Computed values

| compound | symmetry | system | functional | remark | surface energy σ [J m-2] |
|---|---|---|---|---|---|
| sodium orthoplumbate (Na4PbO4) | P-1 | (101) surface | r2SCAN | - | 0.50 |
| (0001) La6Ir2Cu surface | P-31m | - | r2SCAN | - | 0.56 |
| Ca4PbTe5 | R-3m | (10-17) surface | r²SCAN+rVV10 | - | 0.49 |
| (10-3) Ca4Ta2O9 surface | P2_1/c | Ca2Ta2O5 termination above O | r2SCAN | - | 1.12 |
| (001) Nb2Ru surface | I4/mmm | slab thickness = 19.1 Å | MACE-MPA-0 (machine-learned potential) | - | 2.38 |
| (001) Y6Ru5Ag surface | Immm | slab thickness = 21.5 Å | PET-MAD-S 1.6 (machine-learned potential) | - | 1.74 |
| SrCa2Fe2O5Cl2 | I4/mmm | (001) surface | r2SCAN | - | 0.11 |
| Ag3Au3In | Ama2 | (100) surface | r2SCAN | - | 0.74 |
| (121) LiCu4 surface | I4/m | - | r2SCAN | - | 1.30 |
| (10-10) HfAl2Ge2 surface | P-3m1 | - | r2SCAN | - | 0.85 |
| (0001) Fe4Co8GaSi3 surface | R-3m | - | r2SCAN | - | 2.66 |
| (100) TaNbNi surface | Fddd | slab thickness = 7.5 Å | r2SCAN | - | 2.59 |
| (01-12) Mg2FeRuO6 surface | R3 | - | r²SCAN+U | may be polar | 1.60 |
| (010) TaW2Mo surface | Imm2 | slab thickness = 11.2 Å | r²SCAN+SOC | - | 3.24 |
| (001) Sc4RuPt3 surface | P4/mmm | half a plane of Pt termination above Sc, Pt, Sc and Ru | r2SCAN | - | 1.79 |
| (11-21) BaAl5 surface | P6/mmm | - | r²SCAN+rVV10 | - | 0.89 |
| Na5Cl4Br | C2/m | (110) surface, 15.1 Å film | r²SCAN+D4 | - | 0.48 |
| Ti3Nb2Fe3Ru2Sb5 | Imm2 | (110) surface | PBEsol | - | 1.92 |
| (100) ZnCoMn5N7 surface | Cm | - | r2SCAN | - | 1.27 |
| (010) La2WN4 surface | Fddd | slab thickness = 13.3 Å | r²SCAN+SOC | doubtful: it includes the strain energy of another functional's geometry | 1.39 |
| Hf4MnRh3 | P4/mmm | (110) surface, 4.5 Å film | PBEsol | - | 1.88 |
| mercury thioindate (HgIn2S4) | Fd-3m | (210) surface | r²SCAN+rVV10 | - | 0.65 |
| (001) MnNi14Al surface | P4/mmm | - | r2SCAN | - | 2.37 |
| (10-1) LaAu2(SO4)4 surface | C2/m | 2 O termination above 2 O, 2 O and 2 S | r2SCAN | - | 0.29 |
| Hg2ZnSe3 | Imm2 | (132) surface | r²SCAN+rVV10 | - | 0.37 |
| dimolybdenum trioxide (Mo2O3) | R-3c | (0001) surface | r2SCAN | - | 3.29 |
| (031) Hf6NiAl2 surface | Ama2 | ISPIN = 1 | r2SCAN | - | 2.05 |
| (11-20) Sc6MoO12 surface | R-3 | Sc termination above O, O, Sc and O | r2SCAN | - | 1.29 |
| (10-10) MgAuGa surface | P-62m | Mg termination above Au | r2SCAN | - | 1.07 |
| Mg3HfTi2N6 | C2/m | (010) surface, 9.2 Å film | r2SCAN | - | 2.50 |
| ZnSbAsO4 | Pbam | (210) surface | r²SCAN+rVV10 | - | 0.59 |
| (100) Ti4GeSi3 surface | P2_1/m | - | PBEsol | - | 1.97 |